Calculated properties

r²SCAN+rVV10 gives non-crystalline C0.53H0.47 (1.715 g/cc) (remark: a learned potential made the glass) a scalar pressure P of 5.9 GPa.